With r²SCAN+rVV10, we obtain for K₂Yb₂BiAs (P4mm) a magnitude of CQ(As) of 21.7 MHz and a highest-frequency As NQR line of 10.8 MHz. With r2SCAN meta-GGA, we obtain for ordered PdIn₀.₅Ga₂.₅ (Immm) a magnitude of CQ(In) of 407 MHz and a highest-frequency In NQR line of 67.6 MHz. Calculations on Hf₂Ga (I4/mcm) with r2SCAN meta-GGA yield a magnitude of CQ(Ga) of 31.2 MHz and a highest-frequency Ga NQR line of 15.6 MHz. With r2SCAN meta-GGA, we obtain for CaNb₂Ga₄ (I4/mmm) a magnitude of CQ(Nb) of 75.4 MHz, a highest-frequency Nb NQR line of 12.6 MHz, a Ga-site Vzz of -9.86 ×10²¹ V/m², a Ga-site field-gradient asymmetry parameter of 0.37, a magnitude of CQ(Ga) of 40.8 MHz and a highest-frequency Ga NQR line of 20.8 MHz. With r2SCAN meta-GGA, we obtain for Ca₂MgAu₃Al₄ (P4̄m2) a magnitude of CQ(Mg) of 3.26 MHz and a highest-frequency Mg NQR line of 0.978 MHz. Calculations on RbSCN (Pnma) with r²SCAN+rVV10 yield a magnitude of CQ(S) of 36.8 MHz and a highest-frequency S NQR line of 18.4 MHz. With r2SCAN meta-GGA, we obtain for BaNiIrAs₂ (I4̄m2) a magnitude of CQ(Ni) of 10.2 MHz, a highest-frequency Ni NQR line of 5.11 MHz, an As-site Vzz of -1.92 ×10²¹ V/m², an As-site field-gradient asymmetry parameter of 0.47, a magnitude of CQ(As) of 14.4 MHz and a highest-frequency As NQR line of 7.47 MHz. With r²SCAN+U, we obtain for NiPdIrO6 (P-31c) a magnitude of CQ(O) of 6.28 MHz and a highest-frequency O NQR line of 1.83 MHz.